DFT results

Calculations on Sr3Bi2O4Te2 [R-3m] with HSE06+D3(BJ) yield an elastic Debye temperature of 247.1 K. With GGA-PBEsol, we obtain for orthorhombic Mo2Ti [Cmmm, no. 65] an elastic Debye temperature of 332.9 K. With GGA-PBEsol, we obtain for BaZnHgGa2 [Imm2] an elastic Debye temperature of 221.3 K. With GGA-PBEsol, we obtain for monoclinic AlCr5 [C2/m, no. 12] an elastic Debye temperature of 604.8 K. Calculations on rhombohedral ScAsO3 [R3m, no. 160] with GGA-PBEsol yield an elastic Debye temperature of 387.8 K. Calculations on triclinic Rb2Sb2TeSe3 [P1, no. 1] with GGA-PBEsol yield an elastic Debye temperature of 110.9 K. With r²SCAN, we obtain for rhombohedral KLaSeTe [R3m, no. 160] an elastic Debye temperature of 204.2 K. Calculations on Sn3Ge3S4Te2 [Cm] with GGA-PBEsol yield an elastic Debye temperature of 224.3 K. Calculations on tetragonal CuRu2Ta [I-4m2, no. 119] with GGA-PBEsol yield an elastic Debye temperature of 373.0 K. With MACE-MPA-0 (machine-learned potential), we obtain for BaSrCa2O4 [Cmmm] an elastic Debye temperature of 450.4 K. With GGA-PBEsol, we obtain for trigonal Cu3FrS2 [P-3m1, no. 164] an elastic Debye temperature of 153.9 K. With GGA-PBEsol, we obtain for tetragonal Ir2HfY [P4/mmm, no. 123] an elastic Debye temperature of 248.8 K. With GGA-PBEsol, we obtain for hexagonal CdMgBa [P-6m2, no. 187] an elastic Debye temperature of 158.6 K. Calculations on orthorhombic Pt3Pd3Cr2 [Fmmm, no. 69] with MACE-MPA-0 (machine-learned potential) (remark: not the ground state) yield an elastic Debye temperature of 343.9 K.